Q: What does r²SCAN+rVV10 with HSE06 band edges give for a film of columbite-type MgNb₂O₆(010) on scheelite ZrGeO₄(001)?
A: The valence band offset (film relative to the substrate) is 0.0554 eV and the conduction band offset (film relative to the substrate) is -0.584 eV.

Task: estimate the r²SCAN+rVV10 with HSE06 band edges result for a film of tetragonal Pr₂O₂Te(101) on trigonal AgScSe₂(0001), lattice match 2 (remark: 4f levels left out).
Answer: valence band offset (film relative to the substrate) 0.117 eV and conduction band offset (film relative to the substrate) 1.01 eV

Task: estimate the r²SCAN+rVV10 with HSE06 band edges result for P21/m V2O5(001) on P63/mmc K3Bi(0001).
Answer: valence band offset (film relative to the substrate) -2.61 eV

Task: estimate the r²SCAN+rVV10 with HSE06 band edges result for a film of cubic ScAuSn(110) on cubic La₂Hf₂O₇(110).
Answer: valence band offset (film relative to the substrate) 3.88 eV and conduction band offset (film relative to the substrate) -1.87 eV

Task: estimate the r²SCAN+rVV10 with HSE06 band edges result for Fddd Sc2Se3(001) on Ia-3 Y2O3(110).
Answer: valence band offset (film relative to the substrate) 2.43 eV and conduction band offset (film relative to the substrate) -2.00 eV

Task: estimate the r²SCAN+rVV10 with HSE06 band edges result for a film of cuprite Cu₂O(111) on cubic SrS(100).
Answer: valence band offset (film relative to the substrate) 1.00 eV and conduction band offset (film relative to the substrate) -0.462 eV

When the interface of AlP with GaP (zincblende) is measured, the valence band offset is 0.55 eV (GaP's edge is the higher).
Task: estimate the r²SCAN+rVV10 with dielectric-dependent hybrid r²SCAN band edges result for a film of cubic GaP(111)B on cubic AlP(111)A, lattice match 3 (remark: not checked against measurements).
Answer: valence band offset (film relative to the substrate) 0.73 eV and conduction band offset (film relative to the substrate) 0.48 eV

Task: estimate the r²SCAN+rVV10 with HSE06 band edges result for a film of hexagonal CaAgP(0001) on hexagonal MoTe₂(0001).
Answer: valence band offset (film relative to the substrate) 1.15 eV and conduction band offset (film relative to the substrate) 0.0883 eV

Task: estimate the HSE06 result for a film of tetragonal AgInS₂(110) on B3 BeTe(110) (remark: not checked against measurements).
Answer: valence band offset (film relative to the substrate) -0.98 eV and conduction band offset (film relative to the substrate) -1.90 eV

Q: What does r²SCAN+rVV10 with HSE06 band edges give for a film of monoclinic Ba₃P₁₄(010) on orthorhombic antiperovskite Ca₃AsN(100)?
A: The valence band offset (film relative to the substrate) is -0.95 eV and the conduction band offset (film relative to the substrate) is -0.15 eV.

Task: estimate the r²SCAN+rVV10 with HSE06 band edges result for a film of cubic ThO₂(110) on tetragonal CuInS₂(101), lattice match 2.
Answer: valence band offset (film relative to the substrate) -1.47 eV and conduction band offset (film relative to the substrate) 3.37 eV

Q: What does r²SCAN+rVV10 with HSE06 band edges give for a film of orthorhombic MgB₄(100) on rhombohedral Bi₂Te₃(0001)?
A: The valence band offset (film relative to the substrate) is 1.67 eV and the conduction band offset (film relative to the substrate) is 2.09 eV.

Q: What does r²SCAN+rVV10 with HSE06 band edges give for Pca21 CoAsS(010) on P63mc InN(10-10)?
A: The valence band offset (film relative to the substrate) is 0.50 eV and the conduction band offset (film relative to the substrate) is 1.60 eV.

Q: What does r²SCAN+rVV10 with HSE06 band edges give for a film of tetragonal K₂PtCl₄(111) on tetragonal MgSiAs₂(110)?
A: The valence band offset (film relative to the substrate) is -1.80 eV and the conduction band offset (film relative to the substrate) is -0.48 eV.

Q: What does r²SCAN+rVV10 with HSE06 band edges give for a film of orthorhombic LaFeO₃(110) on rhombohedral NaBiO₃(0001)?
A: The valence band offset (film relative to the substrate) is 1.71 eV and the conduction band offset (film relative to the substrate) is 2.73 eV.

Q: What does r²SCAN+rVV10 with HSE06 band edges give for P21/m Zn3Mo2O9(101) on R-3m SrZrN2(10-14)?
A: The valence band offset (film relative to the substrate) is -2.97 eV and the conduction band offset (film relative to the substrate) is 0.29 eV.

Task: estimate the r²SCAN+rVV10 with HSE06 band edges result for a film of tetragonal CdAs₂(110) on tetragonal Sr₃SiO₅(110).
Answer: valence band offset (film relative to the substrate) 1.28 eV and conduction band offset (film relative to the substrate) -3.42 eV

In experiments on the interface of CdS with CuInSe2, the conduction band offset is 0 eV (in size, film, Cu-poor polycrystalline CuInSe2, chemical-bath CdS, S/Se intermixed interface, inverse photoemission and photoemission). In experiments on the interface of CdS with CuInSe2 (chalcopyrite), the valence band offset is 0.8 eV (in size, single crystal, (011) face, 298 K, CdS deposited at room temperature, non-reactive interface, photoelectron spectroscopy).
Q: What does HSE06 give for P63mc CdS(10-10) on I-42d CuInSe2(101) (remark: this method missed its lab check)?
A: The valence band offset (film relative to the substrate) is -1.51 eV and the conduction band offset (film relative to the substrate) is -0.06 eV.

Task: estimate the r²SCAN+rVV10 with HSE06 band edges result for a film of tetragonal AlInP₂(100) [zincblende (110)] on tetragonal Ba₂ZrO₄(001).
Answer: valence band offset (film relative to the substrate) 1.36 eV and conduction band offset (film relative to the substrate) -1.06 eV

Task: estimate the r²SCAN+rVV10 with HSE06 band edges result for a film of orthorhombic MgSiN₂(010) on monoclinic ScNbO₄(010).
Answer: valence band offset (film relative to the substrate) 2.19 eV and conduction band offset (film relative to the substrate) 2.65 eV

Task: estimate the r²SCAN+rVV10 with HSE06 band edges result for a film of α-Li₃N(101̄0) on trigonal BaMg₂P₂(0001).
Answer: valence band offset (film relative to the substrate) -0.19 eV and conduction band offset (film relative to the substrate) 0.06 eV

Task: estimate the r²SCAN+rVV10 with HSE06 band edges result for I4122 CdAs2(100) on I4/mcm SrS2(100).
Answer: valence band offset (film relative to the substrate) 0.20 eV and conduction band offset (film relative to the substrate) -1.27 eV

Task: estimate the r²SCAN+rVV10 with HSE06 band edges result for Fm-3m SnTe(100) on Fm-3m PbF2(110).
Answer: valence band offset (film relative to the substrate) 3.81 eV and conduction band offset (film relative to the substrate) -1.37 eV

Task: estimate the r²SCAN+rVV10 with HSE06 band edges result for a film of tetragonal AlGaAs₂(001) [zincblende (100)] on tetragonal BiOF(001).
Answer: valence band offset (film relative to the substrate) 3.23 eV and conduction band offset (film relative to the substrate) 0.778 eV

Task: estimate the r²SCAN+rVV10 with HSE06 band edges result for P-3m1 ThCu2P2(0001) on R-3m BaNiF6(11-20).
Answer: valence band offset (film relative to the substrate) 3.43 eV and conduction band offset (film relative to the substrate) -0.207 eV

Task: estimate the r²SCAN+rVV10 with HSE06 band edges result for F-43m BeSe(111)A on R-3m YOF(0001).
Answer: valence band offset (film relative to the substrate) 3.11 eV and conduction band offset (film relative to the substrate) -0.217 eV

Q: What does r²SCAN+rVV10 with HSE06 band edges give for a film of cubic MgSe(100) on cubic LaN(100)?
A: The valence band offset (film relative to the substrate) is 0.501 eV and the conduction band offset (film relative to the substrate) is 2.40 eV.

Task: estimate the r²SCAN+rVV10 with HSE06 band edges result for a film of cubic KCl(100) on cubic AlAs(110).
Answer: valence band offset (film relative to the substrate) -3.18 eV and conduction band offset (film relative to the substrate) 1.43 eV

Q: What does r²SCAN+rVV10 with HSE06 band edges give for a film of orthorhombic RuGa₂(111) on trigonal BaMg₂Sb₂(101̄1), lattice match 2?
A: The valence band offset (film relative to the substrate) is 0.887 eV and the conduction band offset (film relative to the substrate) is 0.311 eV.

Q: What does r²SCAN+rVV10 with HSE06 band edges give for Fm-3m CrN(100) on I4/mmm SnF4(001)?
A: The valence band offset (film relative to the substrate) is 4.65 eV and the conduction band offset (film relative to the substrate) is 0.73 eV.

Task: estimate the r²SCAN+rVV10 with HSE06 band edges result for a film of tetragonal BaSrTi₂O₆(100) [perovskite (110)] on orthorhombic Bi₂SiO₅(110).
Answer: valence band offset (film relative to the substrate) -0.62 eV

Q: What does r²SCAN+rVV10 with HSE06 band edges give for a film of chalcopyrite AgAlTe₂(110) on tetragonal BaTiO₃(210)?
A: The valence band offset (film relative to the substrate) is 2.63 eV and the conduction band offset (film relative to the substrate) is 1.31 eV.